DFT results

## NO2I (Pmmn)
r²SCAN+D4 results
conventional cell volume (8 atoms): 176.5 Å³